Q: What does r2SCAN give for Os substituting for Fe in BaFeAl3 (space group Pm-3m) (1 in 7)?
A: The substitutional energy is -1.50 eV.

Task: estimate the r2SCAN+U result for Mn7FeO10Cl3 (space group Fm-3m).
Answer: depth of the opposite-spin VBM below the overall VBM 0.44 eV and energy of the other spin channel's band edge above the conduction band minimum 1.39 eV

Task: estimate the r2SCAN+rVV10 result for Bi1 La4 N1 Se2 (space group Cmcm).
Answer: average atomic basin volume of lanthanum from Bader analysis 24.4 Å³, average atomic basin volume of bismuth from Bader analysis 50.2 Å³, average atomic basin volume of nitrogen from Bader analysis 16.7 Å³ and average atomic basin volume of selenium from Bader analysis 33.9 Å³

Task: estimate the r2SCAN result for LaCuGe3 (space group Cmmm).
Answer: color coordinate L* 79, CIELAB a* 0.00, b* 2 and chroma in the CIE L*a*b* colour space 2

Task: estimate the r2SCAN+rVV10 result for Ag2AsSe2S (space group Cmc21).
Answer: ΔHf -0.05 eV atom⁻¹

Q: What does r2SCAN+U give for C16H12N4O22Rb2U (space group P-1)?
A: The H 1s electron count per atom (filled states) is 0.4 and the barycentre of the filled part of the H 1s band referenced to the valence band edge Ev is -7.04 eV.

Q: What does r2SCAN+rVV10 give for amorphous As-Se-In (40 at.% Se and 15 at.% In, balance As) (remark: a learned potential made the glass; this method failed its lab check; its conductivities tend to be low)?
A: The κAF(300 K) is 0.164 W m-1 K-1 and the thermal diffusivity (300 K) is 0.115 mm²/s.

Q: What does r2SCAN+rVV10 give for Nd2(C2O4)3·6H2O (space group P-1)?
A: The elastic constant C11 is 69.5 GPa, the elastic constant C12 is 17.9 GPa, the elastic constant C13 is 34.2 GPa, the elastic constant C22 is 52.4 GPa, the elastic constant C23 is 33.9 GPa and the elastic constant C33 is 71.0 GPa.

Task: estimate the r2SCAN+rVV10 result for Pnma NiGe(001) on Cmc21 Bi2SiO5(100).
Answer: minimum distance across the interface d_min 1.85 Å

Task: estimate the r2SCAN result for SiO2 (silicon dioxide) (space group I4/mmm).
Answer: electron effective mass m* 0.63 m_e
In experiments on SiO2 (amorphous), the electron mass is 0.5 m_e (film, tunnelling effective mass, thermally grown thin oxide, Fowler-Nordheim tunnelling).

Q: What does HSE06+SOC give for positive charge carriers (holes) in Ag1 Cu1 Si1 Te4 Zn1 (space group I-4)?
A: The peak relaxation-time-normalized power factor at 300 K with S at least 100 μV K⁻¹ in absolute value is 4.8 ×10¹⁰ W/(m K² s), the peak relaxation-time-normalized power factor at 600 K with S at least 100 μV K⁻¹ in absolute value is 18 ×10¹⁰ W/(m K² s) and the peak relaxation-time-normalized power factor at 900 K with S at least 100 μV K⁻¹ in absolute value is 39 ×10¹⁰ W/(m K² s).

Task: estimate the r2SCAN+rVV10 result for Cd1 Cl6 Tl1 Tm1 (space group P-31c) (remark: 4f levels left out).
Answer: E_above_hull 21 meV per atom, density 4.32 g cm⁻³ and formation enthalpy with spin-orbit coupling -1.922 eV atom⁻¹

Q: What does DD-RSH-CAM give for Ti on Sr's site in Ruddlesden–Popper Sr3Ti2O7 (space group I4/mmm) (site 4e at 0 0 0.18) (remark: further charges may be stable)?
A: The zero-phonon transition energy for hole capture by the q = +1 defect is 3.66 eV, the relaxation energy E_rel (hole capture, initial charge +1) is 1.64 eV, the mean energy of the phonons coupled to hole capture by a centre of charge +1 is 59 meV, the lower limit on the Huang–Rhys factor for hole capture by a center of charge +1 is 27.9, the classical energy barrier for hole capture by multiphonon emission at charge +1 is 0.63 eV and the emission peak energy for radiative hole capture in charge state +1 is 2.03 eV.

Q: What does r2SCAN give for Pd5 Rh1 (space group Cmmm)?
A: The Rh 4d partial density of states at the Fermi level per eV per Rh atom is 1.56 and the Pd 4d partial density of states at the Fermi level per eV per Pd atom is 0.97.

Task: estimate the r2SCAN result for Ba1 Mg1 Pt2 Zn1 (space group I-4m2).
Answer: Ba 5p electron count per atom (filled states) 6.0, DOS-weighted average of E − EF over occupied Ba 5p states -13.43 eV, Pt 5d electron count per atom (filled states) 9.5, DOS-weighted average of E − EF over occupied Pt 5d states -3.05 eV, Zn 3d electron count per atom (filled states) 10 and DOS-weighted average of E − EF over occupied Zn 3d states -7.20 eV

Task: estimate the derived from diffusion Monte Carlo on cohesion (with LDA's fixed nodes) and from the RPA on formation and cohesion (on r2SCAN's orbitals) result for MgB7 (space group Amm2).
Answer: RPA underestimation of the cohesive energy 0.38 eV atom⁻¹

Q: What does r2SCAN give for Fe1 Ge1 Si1 (space group Cmce)?
A: The magnetic moment is 0.00 μ_B/atom.

Q: What does r2SCAN+rVV10 with HSE06 band edges give for C2/c V2Se9(110) on I-4 Hg2GeSe4(001)?
A: The band offset VBM(V2Se9) − VBM(Hg2GeSe4) is -0.15 eV and the band offset CBM(V2Se9) − CBM(Hg2GeSe4) is 0.26 eV.

Task: estimate the PET-MAD-S 1.6 (machine-learned potential) result for Cu1 In3 La1 (space group I4mm).
Answer: average volume per atom 23.5 Å³ per atom

Q: What does r2SCAN+rVV10 give for NbAs(101) [I4_1md] on a BaBiO3(10-1) [C2/m] substrate?
A: The minimum distance across the interface d_min is 1.81 Å and the interface dipole potential is 0.0124 eV.

Q: What does OFR2 give for 1T-tantalum(IV) sulfide?
A: The DOS near EF (about ±0.2 eV) is 0.532 states/eV per atom and the ⟨vF⟩ is 5.017 10⁵ m/s.

Q: What does r2SCAN give for As1 Hf1 Rh5 (space group P4/mmm)?
A: The free-carrier plasma energy without interband screening is 4.72 eV, the minimum unscreened plasma energy over polarizations is 4.47 eV, the lowest plasmon frequency is 19.39 eV, the absorptance averaged over the solar spectrum in the opaque limit is 40 %, the fraction of daylight transmitted by a 10-nm-thick film is 19 % and the spectral width of the indefinite-permittivity range is 0.00 eV.

Task: estimate the r2SCAN+rVV10 result for Bi6 Cd1 I4 S8 (space group P-1).
Answer: ΔHf -0.51 eV atom⁻¹

Task: estimate the HSE06+SOC result for the interface of In0.625Ga0.375As with In0.9375Ga0.0625P on InP(110).
Answer: band offset CBM(In0.9375Ga0.0625P) − CBM(In0.625Ga0.375As) 0.326 eV, band offset VBM(In0.625Ga0.375As) − VBM(In0.9375Ga0.0625P) 0.472 eV, theoretical energy gap of In0.625Ga0.375As 0.553 eV and theoretical energy gap of In0.9375Ga0.0625P 1.351 eV